DFT results

compound & space group & method & result \\
\hline
magnetoplumbite-type Ga$_{12}$SrO$_{19}$ & - & r²SCAN & linear pressure coefficient of E$_g$ 30.0 meV/GPa; calculated volume deformation potential of the band gap a$_V$ -5.87 eV; calculated change in the smallest direct energy gap per unit volumetric strain -5.87 eV; B 196 GPa \\
FeMnS$_2$ & P$\bar{4}$m2, no. 115 & r2SCAN+rVV10 & linear pressure coefficient of E$_g$ -72.4 meV/GPa; calculated volume deformation potential of the band gap a$_V$ 1.70 eV; calculated change in the smallest direct energy gap per unit volumetric strain 1.27 eV; slope of ln(magnetic moment) vs. ln(volume) 0.10; B 23.5 GPa \\
LaSrSe$_2$F & P4/nmm, no. 129 & r2SCAN+rVV10 & linear pressure coefficient of E$_g$ -49.4 meV/GPa; calculated volume deformation potential of the band gap a$_V$ 2.69 eV; calculated change in the smallest direct energy gap per unit volumetric strain 2.68 eV; B 54.3 GPa \\
Na$_3$OCl & Pm$\bar{3}$m, no. 221 & r²SCAN & linear pressure coefficient of E$_g$ 84.3 meV/GPa; calculated volume deformation potential of the band gap a$_V$ -3.15 eV; calculated change in the smallest direct energy gap per unit volumetric strain -3.15 eV; B 37.3 GPa \\
walstromite (Ca$_2$BaSi$_3$O$_9$) & - & r²SCAN & linear pressure coefficient of E$_g$ 61.6 meV/GPa; calculated volume deformation potential of the band gap a$_V$ -5.28 eV; calculated change in the smallest direct energy gap per unit volumetric strain -5.22 eV; B 85.7 GPa \\
CaFe2F10 & Pc & r2SCAN+U & linear pressure coefficient of E$_g$ 78.1 meV/GPa; calculated volume deformation potential of the band gap a$_V$ -1.50 eV; calculated change in the smallest direct energy gap per unit volumetric strain -1.64 eV; slope of ln(magnetic moment) vs. ln(volume) 0.01; B 19.2 GPa \\
Ti$_2$Al$_2$BaO$_8$ & P$\bar{3}$, no. 147 & r²SCAN & linear pressure coefficient of E$_g$ 16.1 meV/GPa; calculated volume deformation potential of the band gap a$_V$ -1.22 eV; calculated change in the smallest direct energy gap per unit volumetric strain -1.26 eV; B 76.3 GPa \\
Ba2Y2Zn8O13 & Cm & r²SCAN & linear pressure coefficient of E$_g$ 9.2 meV/GPa; calculated volume deformation potential of the band gap a$_V$ -1.00 eV; calculated change in the smallest direct energy gap per unit volumetric strain -1.00 eV; B 109 GPa \\